First-principles data

| compound | space group | theory | remark | result |
|---|---|---|---|---|
| LaPr₇Nb₈O₃₂ | C2, No. 5 | r²SCAN | - | unit cell volume (Z = 2) 1315 Å³ |
| NaBiZr₂O₆ | Fm-3m, No. 225 | AM05 | - | unit cell volume (Z = 4) 556.6 Å³ |
| MgCuGa2 | R3m | r²SCAN | - | unit cell volume (hexagonal axes, Z = 3) 203.9 Å³; volume per atom 16.99 Å³ |
| ZnGa₂ZrN₄ | I-4, No. 82 | HSE06 | - | unit cell volume (Z = 2) 199.8 Å³; volume per atom 12.49 Å³ |
| FeSeCl₇ | P1, No. 1 | r2SCAN+U+rVV10 | - | unit cell volume 478.1 Å³; number of formula units Z 2; volume per atom 26.56 Å³ |
| Zr₆MoTe₂ | P-62m, No. 189 | PBEsol | - | unit cell volume 190.8 Å³; number of formula units Z 1 |
| Ti₂Mn₃Ga | P6₃/mmc, No. 194 | r²SCAN | - | unit cell volume (12 atoms) 175.2 Å³ |
| Ba3SrNb2O9 | P63/mmc | SevenNet-l3i5 (machine-learned potential) | - | unit cell volume 518.9 Å³; number of atoms in the cell 30; volume per atom 17.30 Å³ |
| cubic rubidium germanium bromide | Pm-3m, No. 221 | SevenNet-0 (machine-learned potential) | - | unit cell volume 169.9 Å³; number of atoms in the cell 5 |
| PbSnSeTe | R3m, No. 160 | TPSS | - | unit cell volume (hexagonal axes, 12 atoms) 373.0 Å³ |
| Sc₃SbTe₂ | R-3m, No. 166 | r2SCAN+rVV10 | - | unit cell volume (hexagonal axes) 455.4 Å³; number of formula units Z 3 |
| CsCuAs | C2/m | HSE06 | - | unit cell volume 385.4 Å³; number of formula units Z 4 |
| FeRh3PdAl3 | R-3m | r²SCAN | - | unit cell volume (hexagonal axes) 322.3 Å³; number of atoms in the cell 24 |
| molybdenum tribromide (MoBr₃) | R-3c, No. 167 | LDA | not the ground state; doubtful | unit cell volume (hexagonal axes, 24 atoms) 556.4 Å³ |
| InGaN2 | P3m1 | r²SCAN | - | unit cell volume (8 atoms) 108.0 Å³ |
| Mo₂CSi | Imm2, No. 44 | vdW-DF2 | - | unit cell volume (Z = 2) 102.9 Å³ |